## Ba1 Cd3 O4 in No. 221
LDA results
cell volume (Z = 1): 117.5 Å³